{"formula": "Sr2PbO4", "sg": "Pbam", "xc": "r2SCAN meta-GGA", "isochoric specific heat at 298 K [J/(g K)]": 0.335}
{"formula": "Sr5Al5Ge", "sg": "P-6m2", "xc": "r2SCAN meta-GGA", "interband ε2 (0.5 eV)": 22, "interband ε2 (0.75 eV)": 19, "interband ε2 (1 eV)": 23, "interband ε2 (1.25 eV)": 30, "interband ε2 (1.5 eV)": 25, "interband ε2 (2 eV)": 21}